DFT results

Calculations on Ge1 Se3 Tl2 (P1̄, No. 2) with DFT-r2SCAN yield a unit cell volume (12 atoms) of 366.4 Å³.

With DFT-r2SCAN, we obtain for Au3 Mg8 Sn2 (Cmmm, No. 65) a unit cell volume of 579.0 Å³ and a number of formula units Z of 2.

With PET-OMat-S (machine-learned potential), we obtain for YSc3Al2N6 (C2) a unit cell volume of 268.2 Å³ and a number of atoms in the cell of 24.

With DFT-r2SCAN, we obtain for Cu5 Pt1 (P2/m, No. 10) a unit cell volume of 72.95 Å³ and a number of formula units Z of 1.

With BEEF-vdW, we obtain for Pd1 Pu1 (Pnma, No. 62) a unit cell volume of 193.5 Å³, a number of atoms in the cell of 8 and a volume per atom of 24.19 Å³.

With DFT-PBEsol, we obtain for Sc2Cu11AuIn2 (I4/mmm) a unit cell volume (32 atoms) of 449.1 Å³ and a volume per atom of 14.03 Å³.

Calculations on As1 Ga8 Mg16 N32 P7 (Cm, No. 8) with r2SCANh yield a unit cell volume of 1407 Å³, a number of atoms in the cell of 128 and a volume per atom of 10.99 Å³.

With DFT-PBEsol, we obtain for kesterite Ag2ZnGeS4 (I-4) a unit cell volume of 334.6 Å³ and a number of atoms in the cell of 16.

Calculations on Au3 P1 Se4 (I4̄2m, No. 121) with PET-OMAD-S (machine-learned potential) yield a unit cell volume (16 atoms) of 380.9 Å³ and a volume per atom of 23.81 Å³.

With DFT-r2SCAN, we obtain for MnNi3Pt (I4mm) (remark: not the ground state; doubtful) a unit cell volume (Z = 2) of 123.6 Å³.

Calculations on K1 Np1 S2 (R3̄m, No. 166) with r2SCAN+rVV10 yield a unit cell volume (hexagonal axes) of 324.7 Å³ and a number of atoms in the cell of 12.

With DFT-r2SCAN, we obtain for Zr2CSb (R-3m) a unit cell volume (hexagonal axes) of 219.2 Å³ and a number of atoms in the cell of 12.